DFT results

| Formula | Symmetry | Theory | Result |
|---|---|---|---|
| potassium scandium hafnium selenide (K₃Sc₃HfSe₈) | R-3m | r²SCAN+rVV10 | first-neighbor distance r(Hf–Se) 2.69 Å; first-neighbor distance r(Sc–Se) 2.71 Å; first-neighbor distance r(K–Se) 3.23 Å |
| LaYCo₂Ga₂ intermetallic | P-3m1 | r²SCAN | first-neighbor distance r(Co–Ga) 2.48 Å; first-neighbor distance r(Y–Ga) 3.02 Å; first-neighbor distance r(La–Co) 3.24 Å |
| Rb2K3NaI6 | C2/m | r²SCAN+rVV10 | first-neighbor distance r(Na–I) 3.35 Å; first-neighbor distance r(K–I) 3.45 Å; first-neighbor distance r(Rb–I) 3.58 Å |
| dysprosium ruthenium germanide (Dy₃Ru₂Ge₃) | Cmcm | r²SCAN | first-neighbor distance r(Ru–Ge) 2.43 Å; first-neighbor distance r(Dy–Ge) 2.93 Å |
| sodium thallium niobium chloride (NaTlNbCl₆) | P-31c | r²SCAN+rVV10 | first-neighbor distance r(Nb–Cl) 2.43 Å; first-neighbor distance r(Na–Cl) 2.76 Å; first-neighbor distance r(Tl–Cl) 3.13 Å |
| La₃CoGa₅ intermetallic | P-62m | r²SCAN | first-neighbor distance r(Co–Ga) 2.75 Å; NN Ga–Ga separation 2.79 Å; first-neighbor distance r(La–Co) 2.80 Å |
| Cu1 Ge1 P2 | I-42d | r²SCAN | first-neighbor distance r(Cu–P) 2.25 Å; first-neighbor distance r(Ge–P) 2.34 Å |
| C₁₄H₁₄N₄S₂ | P2₁/c | r²SCAN+rVV10 | first-neighbor distance r(H–N) 1.03 Å; first-neighbor distance r(C–H) 1.08 Å; first-neighbor distance r(C–N) 1.32 Å; first-neighbor distance r(C–S) 1.67 Å |
| Ce2 K1 O8 Pa1 | P2/m | r²SCAN | NN O–O separation 1.45 Å; first-neighbor distance r(Ce–O) 2.27 Å; first-neighbor distance r(Pa–O) 2.27 Å; first-neighbor distance r(K–O) 2.65 Å |
| S1 Te1 Zr1 | R3m | r²SCAN+rVV10 | first-neighbor distance r(Zr–S) 2.56 Å; first-neighbor distance r(Zr–Te) 2.92 Å |
| rubidium silver calcium chloride (Rb₂AgCaCl₅) | Cmc2₁ | r²SCAN+rVV10 | first-neighbor distance r(Ag–Cl) 2.48 Å; first-neighbor distance r(Ca–Cl) 2.73 Å; first-neighbor distance r(Rb–Cl) 3.15 Å |
| hafnium pentatelluride | Cm | r²SCAN+rVV10 | NN Te–Te separation 2.90 Å; first-neighbor distance r(Hf–Te) 2.92 Å |
| copper magnesium vanadium oxide (CuMgV₂O₇) | P2/c | r²SCAN+U | first-neighbor distance r(V–O) 1.65 Å; first-neighbor distance r(Cu–O) 1.92 Å; first-neighbor distance r(Mg–O) 2.03 Å |
| titanium niobium phosphide (Ti₂NbP) | Pnma | r²SCAN | first-neighbor distance r(Ti–P) 2.48 Å; first-neighbor distance r(Nb–P) 2.59 Å |
| LaCuZn₂Al intermetallic | Imm2 | r²SCAN | first-neighbor distance r(Cu–Al) 2.49 Å; first-neighbor distance r(Cu–Zn) 2.49 Å; first-neighbor distance r(La–Zn) 3.22 Å |
| calcium lanthanum platinum oxide (Ca₂LaPtO₆) | P2₁/c | r²SCAN | first-neighbor distance r(Pt–O) 1.98 Å; first-neighbor distance r(La–O) 2.31 Å; first-neighbor distance r(Ca–O) 2.34 Å |